- CuAl5O8 [P4332]: r2SCAN total spin moment 0.00 μB per formula unit
- Cs5C6 [C2221]: r²SCAN+rVV10 total spin moment 0.00 μB per formula unit